Simulation summary

According to G₀W₀@r2SCAN, Al2Ga2SeS5 (space group Pc, No. 7) has a theoretical E_g (G0W0) of 3.64 eV.

According to G₀W₀@r2SCAN, Tl(AsF6)F2 (space group P1) has a theoretical E_g (G0W0) of 5.70 eV.

According to derived from G₀W₀@r2SCAN, InGeTe3 (space group P-31m, No. 162) has a theoretical E_g (G0W0) of 1.15 eV.